First-principles data

HSE06@PBE run on fluorite-type HgF₂ finished: calculated VBM–CBM gap = 3.0 eV
HSE06 run on K2PbSnSb2 (P3m1) finished: calculated VBM–CBM gap = 0.6 eV
r2SCAN run on PdO₂ (P3̄m1) finished: atomic volume = 12 Å³/atom
r2SCAN+rVV10 run on PbAgBr₃ (R3̄) finished: calculated direct band gap = 2.99 eV
PBE run on KAu (Pm-3m) finished: mass density = 6.05 g/cc, formation energy ΔEcp relative to the most competing phases = 13 meV/atom, cohesive energy (E_coh) = 2.24 eV/atom, electronic density of states at the Fermi level N(EF) = 0.03 per eV per atom
r2SCAN run on TaO₅P (P2₁) finished: mass density = 5.42 g/cc, cohesive energy (E_coh) = 6.42 eV/atom
r2SCAN with independent particles and HSE06's gap run on zircon-type ScAsO₄ finished: νd = 45.5
r2SCAN+U run on Cr₂Fe₂Li₃O₈ (C2/m) finished: mass density = 4.25 g/cc, formation energy ΔEcp relative to the most competing phases = 77 meV/atom
r2SCAN+rVV10 run on PtIrCl7F (C2), (001) surface finished: surface energy per unit area = 0.1 J/m^2
r2SCAN+rVV10 run on ordered GdGa₀.₅Al₀.₅O₃ (R3̄) finished: formation energy = -3.3 eV/atom
r2SCAN run on Sn₂VTi₃N₂ (P3m1) finished: net magnetization = 0.0 Bohr magnetons per atom
PBE run on Mn₂Gd₅O₁₂ (C2/m) finished: atomic volume = 13 Å³/atom